With DD-RSH-CAM, we obtain for interstitial O in magnesium diselenite (MgSe₂O₅) (No. 60) (remark: further charges may be stable) a transition level (−2/0) above E_v of 3.38 eV and a transition level (−2/0) below E_c of 2.45 eV.

Calculations on antifluorite beryllium carbide (temperature: 300) with Boltzmann equation in r²SCAN+rVV10 yield an average lattice thermal conductivity at room temperature (r2SCAN+rVV10) of 113.0 W/mK, a worst-direction phonon thermal conductivity k_ph at room temperature (Boltzmann transport, r2SCAN) of 112.60 W/mK, a max-to-min anisotropy ratio of the phonon thermal conductivity at room temperature from r²SCAN BTE calculations of 1.00, a mean relative spectral width of the phonon modes at room temperature from Boltzmann transport theory at the r²SCAN level of 0.44 % and a coherence fraction κ_C/(κ_P + κ_C) at room temperature from r2SCAN BTE calculations of 0.63 %. When it is measured, the thermal conductivity is 21 W/(m K) (cubic, 293 K).

With r2SCAN meta-GGA, we obtain for silver dichromate (Ag₂Cr₂O₇) (No. 2) a K_0 of 44 GPa.

With r²SCAN+U+rVV10, we obtain for α-VTeO4 (P21/c) a Bader partial charge averaged over V sites of 2.15 e, a Bader partial charge averaged over Te sites of 2.44 e and a Bader partial charge averaged over O sites of -1.15 e.